Computed values

r²SCAN+rVV10 predicts that orthorhombic CaSnSeS [#25] has a unit cell volume (4 atoms) of 101.2 Å³ and a volume per atom of 25.29 Å³.
r2SCAN gives orthorhombic CaAgPb [#62] a unit cell volume (Z = 4) of 310.3 Å³.
r2SCAN gives trigonal Cu3Sn2Sb2 [#164] a unit cell volume (Z = 1) of 143.5 Å³.
HSE06 predicts that VWMo2Si8 [Pmmm] has a volume of the unit cell (12 atoms) of 156.9 Å³.
r2SCAN predicts that orthorhombic NaSr2GdTe4 [#65] has a conventional cell volume (Z = 2) of 567.2 Å³.
HISS+SOC predicts that BaPtP2 [P2/m] has a unit cell volume (4 atoms) of 92.66 Å³.
PBEsol gives Al4SbAs3 [P-43m] a conventional cell volume of 195.6 Å³ and a number of formula units Z of 1.
HSE06 predicts that orthorhombic TiNi [#62] has a conventional cell volume of 106.4 Å³, a number of atoms in the cell of 8 and a volume per atom of 13.30 Å³.
PET-OMat-S (machine-learned potential) predicts that monoclinic ZrTi3Mo4Ge4 [#6] has a volume of the conventional unit cell of 196.9 Å³, a number of formula units Z of 1 and a volume per atom of 16.41 Å³.
LAK gives dolomite-type BaB2SnO6 a unit cell volume (hexagonal axes) of 392.6 Å³ and a number of atoms in the cell of 30.
r²SCAN+U gives Y4CuO7 [C2/m] a unit cell volume of 309.1 Å³ and a number of formula units Z of 2.
PBEsol gives tetragonal MgGeN2 [#122] a volume of the unit cell of 188.3 Å³ and a number of atoms in the cell of 16.
PET-OMat-S (machine-learned potential) gives wurtzite GaAs [P63mc] a unit cell volume of 95.25 Å³ and a number of atoms in the cell of 4.
r2SCAN predicts that orthorhombic Li3Pd3InGe5 [#55] has a volume of the conventional unit cell (48 atoms) of 784.3 Å³ and a volume per atom of 16.34 Å³.
r2SCAN gives rhombohedral Nb3WPt2Al6 [#160] a cell volume V (hexagonal axes) of 553.4 Å³ and a number of atoms in the cell of 36.
vdW-DF-cx predicts that monoclinic PtSSe [#12] has a volume of the conventional unit cell (12 atoms) of 252.9 Å³.
PBE predicts that orthorhombic SnMoO4F2 [#47] has a unit cell volume of 124.8 Å³ and a number of atoms in the cell of 8.
r2SCAN predicts that triclinic MnFe2NbO6 [#1] has a cell volume of 109.0 Å³ and a number of formula units Z of 1.
r2SCAN predicts that tetragonal La9Co2Bi9 [#139] has a cell volume V of 1353 Å³ and a number of formula units Z of 2.
r2SCAN predicts that orthorhombic RuMo3CN [#44] has a cell volume V (Z = 2) of 144.9 Å³ and a volume per atom of 12.07 Å³.
PBEsol gives monoclinic KMgCuS2 [#13] a unit-cell volume (Z = 2) of 230.0 Å³ and a volume per atom of 23.00 Å³.
PBEsol gives trigonal Sn3C2Ge [#156] a unit cell volume of 117.4 Å³, a number of formula units Z of 1 and a volume per atom of 19.57 Å³.
r²SCAN+rVV10 predicts that trigonal RbY2SbS5 [#143] has a cell volume of 712.3 Å³ and a number of formula units Z of 3.
PBEsol+D3(BJ) gives rhombohedral BeHg2Cd2Te5 [#160] a cell volume V (hexagonal axes, 30 atoms) of 923.3 Å³.
PET-OMat-S+D3(BJ) (machine-learned potential) gives monoclinic ordered WSe1.5S0.5 [#8] a unit cell volume (12 atoms) of 232.6 Å³ and a volume per atom of 19.38 Å³.
HSE06+D3 predicts that hexagonal K2ReH9 [#189] has a cell volume of 404.3 Å³ and a number of formula units Z of 3.
r²SCAN+D4 predicts that okayamalite (Ca2B2SiO7) has a volume of the conventional unit cell (24 atoms) of 240.7 Å³.
PET-MAD-S 1.6 (machine-learned potential) predicts that MoRu7 [Fmm2] has a conventional cell volume (32 atoms) of 440.2 Å³.
HSE06 predicts that rhombohedral Rb2InBiCl6 [#146] has a cell volume V (hexagonal axes) of 1090 Å³ and a number of atoms in the cell of 30.
PBEsol predicts that monoclinic SrCaPd2Cd4Si2 [#5] has a conventional cell volume of 422.3 Å³, a number of formula units Z of 2 and a volume per atom of 21.11 Å³.
HSEsol+SOC predicts that orthorhombic Cs2Li4BiSb [#25] has a volume of the unit cell (8 atoms) of 252.1 Å³.
LDA predicts that monoclinic ordered HgSe0.25S0.75 [#8] has a unit cell volume (16 atoms) of 409.4 Å³ and a volume per atom of 25.59 Å³.